First-principles data

ScBiTe3 (space group No. 160), holes by HSE06+SOC -> (S²σ/τ)_max at T = 600 K subject to abs(S) ≥ 100 μV/K 15 ×10¹⁰ W/(m K² s)